DFT results

formula & theory & remark & harmonic Allen-Feldman heat conductivity at 300 K [W m⁻¹ K⁻¹] & thermal diffusivity α at 300 K [mm²/s] \\
\hline
amorphous Hf55Ti30Y15 oxide & r2SCAN+rVV10 & a learned potential made the glass; this method failed its lab check; its conductivities tend to be low & 0.865 & 0.339 \\
amorphous HfSiON (27.9 at.% Hf, 10.3 at.% Si, 32.1 at.% O and 29.6 at.% N) & r2SCAN+rVV10 & a learned potential made the glass; this method failed its lab check; its conductivities tend to be low & 0.736 & 0.313 \\
amorphous germanium tin indium zinc oxide (Ge$_{0.29}$Sn$_{0.27}$In$_{0.23}$Zn$_{0.21}$O$_{1.675}$) & r2SCAN+rVV10 & a learned potential made the glass; this method failed its lab check; its conductivities tend to be low & 0.709 & 0.289 \\
amorphous La-doped Al$_2$O$_3$ (18 cation % La) & r2SCAN+rVV10 & a learned potential made the glass; this method failed its lab check; its conductivities tend to be low & 1.12 & 0.477 \\
amorphous aluminum yttrium hafnium oxide (Al$_{0.62}$Y$_{0.21}$Hf$_{0.17}$O$_{1.585}$) & r2SCAN+rVV10 & a learned potential made the glass; this method failed its lab check; its conductivities tend to be low & 0.992 & 0.407 \\
amorphous tantalum barium germanium silicon oxide (Ta$_{0.55}$Ba$_{0.19}$Ge$_{0.15}$Si$_{0.11}$O$_{2.085}$) & r2SCAN+rVV10 & a learned potential made the glass; this method failed its lab check; its conductivities tend to be low & 0.527 & 0.265 \\
amorphous Zr95Sr5 oxide & r2SCAN+rVV10 & a learned potential made the glass; this method failed its lab check; its conductivities tend to be low & 1.03 & 0.409 \\
amorphous Si-Li-O (cation ratio Si:Li = 79:21) & r2SCAN+rVV10 & a learned potential made the glass; this method failed its lab check; its conductivities tend to be low & 0.956 & 0.519 \\